Simulation summary

Within r²SCAN, SrCaMgTeO6 in Cm is found to have a conventional cell volume of 241.9 Å³, a number of atoms in the cell of 20 and a volume per atom of 12.10 Å³. Within PET-OMAD-S (machine-learned potential), InAl4N5 in I-4 is found to have a unit cell volume (20 atoms) of 226.8 Å³ and a volume per atom of 11.34 Å³. Within RPBE, YNiAl in P-62m is found to have a volume of the conventional unit cell (Z = 3) of 169.2 Å³. ThNI in P4/nmm was studied in LDA+SOC, where its cell volume V (Z = 2) equals 147.5 Å³. HfCrSb2 in P-3m1 was studied in PBEsol, where its unit cell volume equals 86.50 Å³, its number of atoms in the cell equals 4 and its volume per atom equals 21.63 Å³. YAlSc4In2N8 in C2/m was studied in r²SCAN, where its unit cell volume equals 378.9 Å³, its number of formula units Z equals 2 and its volume per atom equals 11.84 Å³. triclinic CuWO4 in P-1 was studied in PBEsol, at 300 K with vibrations, on the crystal relaxed again in that, where its volume of the unit cell (Z = 2) equals 134.0 Å³. K2WO2F4 in C2/m was studied in r²SCAN, where its conventional cell volume equals 271.8 Å³, its number of atoms in the cell equals 18 and its volume per atom equals 15.10 Å³. Within r²SCAN, MnF3 in Pm-3m is found to have a volume of the conventional unit cell (8 atoms) of 112.0 Å³. Within PBEsol+SOC, W2Pd3Pt3 in C222 is found to have a unit cell volume of 235.9 Å³ and a number of formula units Z of 2. In3Bi3TeSe5 in Cm was studied in PBEsol, where its conventional cell volume (24 atoms) equals 697.7 Å³ and its volume per atom equals 29.07 Å³. Within r²SCAN, TiFePt2 in Fmmm is found to have a unit cell volume of 231.1 Å³, a number of formula units Z of 4 and a volume per atom of 14.45 Å³.